Computed values

With HSE, we obtain for PdCu2Zn2 [R-3m] an average DOS within approximately ±0.2 eV of the Fermi level of 0.180 states/eV per atom.